DFT results

BeMgSi₂As₄ [I-42m, tetragonal], at the lattice parameters of BeMgGe₂As₄ by GGA-PBEsol → lowest optical phonon at the zone centre (negative if imaginary) 89.70 cm⁻¹
Y₃Zn₂CdIn₆ [C2/m, monoclinic], +2% axial strain in the [010] direction by GGA-PBEsol → lowest optical phonon at the zone centre (negative if imaginary) 44.22 cm⁻¹
Pt4Pd3Si [I4/mmm] by GGA-PBEsol → lowest optical phonon at the zone centre (negative if imaginary) 74.27 cm⁻¹
RaMgPH [P3m1, trigonal], at the lattice parameters of RaMgAsH by r²SCAN → lowest optical phonon at the zone centre (negative if imaginary) 108.5 cm⁻¹